DFT results

Q: What does GGA-PBEsol give for monoclinic Li2US3 [C2/m, monoclinic]?
A: The volume of the unit cell (24 atoms) is 450.7 Å³.

Task: estimate the r²SCAN+rVV10 result for tetragonal NaLiAl2Te4 [I-4, tetragonal].
Answer: cell volume 508.2 Å³ and number of formula units Z 2

Q: What does r²SCAN give for Cd2Zn3S4Se [I-4m2]?
A: The conventional cell volume is 446.6 Å³, the number of atoms in the cell is 20 and the volume per atom is 22.33 Å³.

Task: estimate the GGA-PBEsol result for monoclinic ScHf2Zr2 [C2/m, monoclinic].
Answer: conventional cell volume 219.9 Å³, number of atoms in the cell 10 and volume per atom 21.99 Å³

Q: What does PET-MAD-S 1.6+D3(BJ) (machine-learned potential) give for TiSn3S7Se [P3m1]?
A: The unit cell volume is 269.8 Å³ and the number of atoms in the cell is 12.

Q: What does DFT-LDA give for monoclinic Mg2Cd3O5 [Cm, monoclinic]?
A: The volume of the conventional unit cell is 280.7 Å³ and the number of formula units Z is 2.

Q: What does GGA-PBEsol give for PtCu [Pmc21]?
A: The volume of the unit cell (12 atoms) is 159.7 Å³.

Q: What does GGA-PBE give for rhombohedral BeAu4S6 [R-3m, rhombohedral]?
A: The unit-cell volume (hexagonal axes, 33 atoms) is 783.9 Å³.

Task: estimate the r²SCAN+rVV10 result for monoclinic Ca4AuSb3 [C2/c, monoclinic].
Answer: unit cell volume (32 atoms) 1020 Å³ and volume per atom 31.88 Å³

Task: estimate the DFT-LDA result for monoclinic In3AlB2N6 [Cm, monoclinic].
Answer: volume of the conventional unit cell 283.7 Å³ and number of atoms in the cell 24

Q: What does r²SCAN give for monoclinic KCr(SeO4)2 [C2/m, monoclinic]?
A: The unit-cell volume (Z = 2) is 350.9 Å³.

Q: What does r²SCAN give for LiIr3 [P63/mmc]?
A: The conventional cell volume is 111.3 Å³, the number of formula units Z is 2 and the volume per atom is 13.91 Å³.

Task: estimate the GGA-PBE result for Gd3BO6 [Cmc21].
Answer: conventional cell volume 520.0 Å³ and number of atoms in the cell 40

Task: estimate the PET-OMat-S (machine-learned potential) result for hexagonal CaCdPb [P-62m, hexagonal].
Answer: unit cell volume 260.2 Å³, number of formula units Z 3 and volume per atom 28.92 Å³

Q: What does r²SCAN give for CoSi3P4 [I-42m]?
A: The volume of the conventional unit cell is 276.8 Å³ and the number of atoms in the cell is 16.

Task: estimate the r²SCAN result for tetragonal BaLaPd4GeSi3 [P4/mmm, tetragonal].
Answer: conventional cell volume 802.8 Å³, number of atoms in the cell 40 and volume per atom 20.07 Å³

Task: estimate the r²SCAN result for rhombohedral La5O4Se2F2 [R-3m, rhombohedral].
Answer: volume of the unit cell (hexagonal axes, 39 atoms) 768.7 Å³ and volume per atom 19.71 Å³

Q: What does PET-MAD-S 1.6+D3(BJ) (machine-learned potential) give for CsTlCu2Br4 [I222]?
A: The unit cell volume (Z = 2) is 526.8 Å³.

Task: estimate the SevenNet-l3i5 (machine-learned potential) result for hexagonal Zr3Cu4Pb2 [P-62m, hexagonal].
Answer: cell volume 168.1 Å³ and number of atoms in the cell 9

Task: estimate the HSE result for orthorhombic Rb2Li2TiS4 [C222, orthorhombic].
Answer: volume of the conventional unit cell (18 atoms) 465.8 Å³

Q: What does r²SCAN+rVV10 give for orthorhombic Ba3SrPtBi2 [Immm, orthorhombic]?
A: The cell volume (Z = 2) is 587.6 Å³ and the volume per atom is 41.97 Å³.

Task: estimate the PBE+D3 result for trigonal POF3 [P-3m1, trigonal].
Answer: cell volume 158.0 Å³ and number of formula units Z 2

Task: estimate the r²SCAN+rVV10 result for PoTe [R3].
Answer: unit cell volume (hexagonal axes) 659.3 Å³ and number of atoms in the cell 18

Task: estimate the GGA-PBEsol result for orthorhombic Cr3C2 [Cmcm, orthorhombic].
Answer: volume of the conventional unit cell (Z = 4) 173.6 Å³

Q: What does r²SCAN give for tetragonal TiCoNiAl [P4_222, tetragonal]?
A: The conventional cell volume is 197.7 Å³ and the number of formula units Z is 4.

Task: estimate the r²SCAN+rVV10 result for hexagonal CsRbPt [P6_3/mmc, hexagonal].
Answer: cell volume V 204.6 Å³ and number of formula units Z 2

Q: What does GGA-PBEsol give for orthorhombic LiCaN [Pnma, orthorhombic]?
A: The cell volume V is 167.5 Å³, the number of formula units Z is 4 and the volume per atom is 13.96 Å³.

Q: What does GGA-PBEsol give for orthorhombic TaMoO4 [Cmmm, orthorhombic]?
A: The cell volume is 135.7 Å³ and the number of formula units Z is 2.

Task: estimate the HSE result for rhombohedral Ba2ZnTeO6 [R-3m, rhombohedral].
Answer: volume of the unit cell (hexagonal axes) 845.4 Å³ and number of atoms in the cell 60

Task: estimate the r²SCAN+rVV10 result for monoclinic BaSiP2 [C2/c, monoclinic].
Answer: cell volume V (32 atoms) 840.6 Å³

Task: estimate the r²SCAN+rVV10 result for orthorhombic FrZnSbTe3 [Cmcm, orthorhombic].
Answer: unit cell volume 864.5 Å³ and number of atoms in the cell 24

Q: What does r²SCAN+rVV10 give for cubic ZrPdCu4 [F-43m, cubic]?
A: The volume of the unit cell is 319.5 Å³, the number of formula units Z is 4 and the volume per atom is 13.31 Å³.